Within r2SCAN+U, NaBaCr₂F₉ (P2₁/c) is found to have a MFA critical temperature T_c of 10 K, a Weiss constant θ of 2.6 K, a magnon band width of 2.7 meV and a maximum spin-wave velocity of 0.34 km s⁻¹.
Within r2SCAN meta-GGA, Ca₂Pt₃Ge₂ (C2/m) is found to have a V/N of 19.2 Å^3/atom.
Within r2SCAN meta-GGA, ScZr₂Co₂ (P4/mbm) is found to have a shear elastic modulus of 25.9 GPa, a Young's modulus of elasticity of 71.9 GPa, a Poisson coefficient of 0.39, a mass density of 6.46 g/cm^3, a bulk modulus of 107 GPa and a universal anisotropy of 1.9.
Within r2SCAN+rVV10, hexagonal AlN(112̄0) on cubic C(110) is found to have a work of interfacial separation of 2.40 J m⁻² and a shortest nearest-neighbor distance across the interface of 1.45 angstrom.
La₂Ni₄ZnSb₃ (P4̄m2) was studied in r2SCAN meta-GGA, where its partial DOS of La 5d states at E_F per eV and La atom equals 0.71, its partial DOS of La 4f states at E_F per eV and La atom equals 0.091, its partial DOS of Ni 3d states at E_F per eV and Ni atom equals 0.47, its partial DOS of Zn 3d states at E_F per eV and Zn atom equals 0.010, its partial DOS of Sb 5s states at E_F per eV and Sb atom equals 0.018 and its partial DOS of Sb 5p states at E_F per eV and Sb atom equals 0.26.
Within r2SCAN meta-GGA, Cs₄Mg₃CdF₁₂ (R3̄m) is found to have a K/G of 2.08, a P-wave velocity V_P of 4.30 km s⁻¹, a shear sound velocity of 2.33 km s⁻¹, a Debye sound velocity v_D of 2.60 km s⁻¹, a Debye temp. of 303 K and a minimum phonon thermal conductivity of 0.76 W/(m K).
TeO3 (C2/m) was studied in N12-SX, where its calculated minimum vertical band gap equals 4.524 eV and its direction-averaged hole mass m_h (harmonic mean) equals 2.831 m_0.
Within r2SCAN+U+rVV10, Cs₃Ag₂MnBr₉ (P3̄m1) is found to have a V/N of 30.9 Å^3/atom.